Simulation summary

According to r2SCAN + spin-orbit coupling, electron carriers in MgPdF$_{6}$ (P$\bar{3}$1c) has a highest power factor over relaxation time (300 K) of 23 ×10¹⁰ W/(m K² s), a highest power factor over relaxation time (600 K) of 29 ×10¹⁰ W/(m K² s) and a highest power factor over relaxation time (900 K) of 27 ×10¹⁰ W/(m K² s).